Within r2SCAN+rVV10, Fm-3m Pt(111) on R-3m B(10-11) is found to have a shortest film–substrate distance of 2.05 Å.
tetragonal NbGa3 (101)/cubic Ca3SnO (100) was studied in r2SCAN+rVV10, where its shortest film–substrate distance equals 2.00 Å and its interface dipole potential equals 2.48 eV.